Within MACE-MPA-0 (machine-learned potential), WNi4 (I4/m, no. 87) is found to have a unit cell volume of 117.7 Å³ and a number of formula units Z of 2.

Within LDA, TiWO5 (I4mm, no. 107) is found to have a unit cell volume of 239.2 Å³, a number of atoms in the cell of 14 and a volume per atom of 17.09 Å³.

Hf2NbSi2 (P4/mbm, no. 127) was studied in r2SCAN, where its unit cell volume equals 172.3 Å³ and its number of formula units Z equals 2.

In2GeSiO7 (Cm) was studied in PBE, where its volume of the unit cell (Z = 2) equals 284.0 Å³.

Within vdW-DF3-opt1, Pt3InSb (P-6m2, no. 187) is found to have a unit-cell volume of 95.94 Å³ and a number of atoms in the cell of 5.

Pd5ZnSe (P4/mmm, no. 123) was studied in PBEsol, where its unit cell volume equals 106.6 Å³ and its number of atoms in the cell equals 7.

Within r2SCAN, CaNbBi2O8 (Cmmm) is found to have a cell volume (Z = 2) of 332.4 Å³.

Within r2SCAN, LaFe2C2 (Fddd) is found to have a cell volume of 483.2 Å³ and a number of atoms in the cell of 40.

Sr2CdO2I2 (C2/m, no. 12) was studied in PBEsol, where its cell volume equals 353.2 Å³ and its number of formula units Z equals 2.

FeSb (P6_3/mmc, no. 194) was studied in PET-OMat-S (machine-learned potential), where its volume of the unit cell equals 69.91 Å³ and its number of formula units Z equals 2.

MgNiF4 (Cmmm, no. 65) was studied in SevenNet-l3i5 (machine-learned potential), where its volume of the conventional unit cell (Z = 2) equals 137.8 Å³.

Within GAM, Cu5Li4 (I4/mmm, no. 139) is found to have a unit-cell volume (Z = 2) of 250.2 Å³.

Ba2CuF6 (Cmce, no. 64) was studied in PET-OMat-S (machine-learned potential), where its unit cell volume equals 581.5 Å³ and its number of formula units Z equals 4.

Within PET-OMAD-S (machine-learned potential), Ba2NH (R-3m) is found to have a cell volume V (hexagonal axes) of 278.2 Å³ and a number of atoms in the cell of 12.

Within r2SCAN+U, Na3Fe4O7 (P1) is found to have a unit cell volume (14 atoms) of 185.9 Å³ and a volume per atom of 13.28 Å³.

Within PBEsol, AlGa2Sb3 (I-4m2, no. 119) is found to have a unit cell volume (Z = 2) of 346.1 Å³.